First-principles data

With DFT-r2SCAN, we obtain for Y4TeSe2S [P2/m] an elastic stiffness C11 of 122 GPa, an elastic stiffness C12 of 53.8 GPa, an elastic stiffness C13 of 56.6 GPa, an elastic stiffness C22 of 125 GPa, an elastic stiffness C23 of 58.7 GPa and an elastic stiffness C33 of 120 GPa. With r2SCAN+rVV10, we obtain for C9H14O4S [P-1] an elastic stiffness C24 of -3.8 GPa, an elastic stiffness C25 of 2.5 GPa, an elastic stiffness C26 of 1.0 GPa, an elastic stiffness C34 of 2.2 GPa, an elastic stiffness C35 of 4.1 GPa and an elastic stiffness C36 of -0.4 GPa. With r2SCAN+rVV10, we obtain for V2O5 [P21/c] an elastic stiffness C46 of -4.6 GPa. Calculations on Ta2MoO6 [P-31m] with r2SCAN+U yield an elastic stiffness C11 of 367 GPa, an elastic stiffness C12 of 169 GPa, an elastic stiffness C13 of 134 GPa, an elastic stiffness C33 of 209 GPa, an elastic stiffness C44 of 109 GPa and an elastic stiffness C15 of -20.4 GPa. Calculations on P2S7 [P21/c] with r2SCAN+rVV10 yield an elastic stiffness C46 of -0.6 GPa. Calculations on Mg8Ir2Ga [C2/m] with DFT-r2SCAN yield an elastic stiffness C46 of 5.5 GPa. With DFT-r2SCAN, we obtain for BiRhGeO6 [P-31c] an elastic stiffness C11 of 283 GPa, an elastic stiffness C12 of 124 GPa, an elastic stiffness C13 of 80.8 GPa, an elastic stiffness C33 of 142 GPa, an elastic stiffness C44 of 76.8 GPa and an elastic stiffness C15 of 24.2 GPa. Calculations on RhV3S6 [P-1] with DFT-r2SCAN yield an elastic stiffness C45 of -4.2 GPa, an elastic stiffness C46 of -3.2 GPa and an elastic stiffness C56 of -3.9 GPa. With DFT-r2SCAN, we obtain for La4Ge2As [I-42d] an elastic stiffness C11 of 103 GPa, an elastic stiffness C12 of 35.2 GPa, an elastic stiffness C13 of 32.0 GPa, an elastic stiffness C33 of 99.5 GPa, an elastic stiffness C44 of 25.7 GPa and an elastic stiffness C66 of 25.0 GPa. Calculations on C16H17NO4SZn [P21] with r2SCAN+rVV10 yield an elastic stiffness C11 of 27.0 GPa, an elastic stiffness C12 of 9.6 GPa, an elastic stiffness C13 of 6.3 GPa, an elastic stiffness C22 of 22.9 GPa, an elastic stiffness C23 of 7.7 GPa and an elastic stiffness C33 of 17.5 GPa. With DFT-r2SCAN, we obtain for Ba3Sr2In3 [Immm] an elastic stiffness C11 of 33.6 GPa, an elastic stiffness C12 of 12.8 GPa, an elastic stiffness C13 of 14.2 GPa, an elastic stiffness C22 of 39.4 GPa, an elastic stiffness C23 of 7.5 GPa and an elastic stiffness C33 of 29.7 GPa. Calculations on ScCrCo2Sb2 [Pmn21] with DFT-r2SCAN yield an elastic stiffness C11 of 176 GPa, an elastic stiffness C12 of 57.1 GPa, an elastic stiffness C13 of 56.6 GPa, an elastic stiffness C22 of 178 GPa, an elastic stiffness C23 of 46.8 GPa and an elastic stiffness C33 of 195 GPa. With r2SCAN+rVV10, we obtain for Sc5HfSb6 [C2/m] an elastic stiffness C44 of 63.2 GPa, an elastic stiffness C55 of 62.5 GPa, an elastic stiffness C66 of 47.0 GPa, an elastic stiffness C15 of -22.1 GPa, an elastic stiffness C25 of 22.7 GPa and an elastic stiffness C35 of 0.3 GPa. Calculations on YNi2P2 [I4/mmm] with DFT-r2SCAN yield an elastic stiffness C11 of 285 GPa, an elastic stiffness C12 of 70.2 GPa, an elastic stiffness C13 of 109 GPa, an elastic stiffness C33 of 257 GPa, an elastic stiffness C44 of 115 GPa and an elastic stiffness C66 of 64.0 GPa. Calculations on La2CoTiO6 [P21/c] with r2SCAN+U yield an elastic stiffness C11 of 281 GPa, an elastic stiffness C12 of 119 GPa, an elastic stiffness C13 of 131 GPa, an elastic stiffness C22 of 224 GPa, an elastic stiffness C23 of 115 GPa and an elastic stiffness C33 of 261 GPa. With r2SCAN+rVV10, we obtain for Rb2SnI2Br4 [I4/m] an elastic stiffness C16 of 0.0 GPa.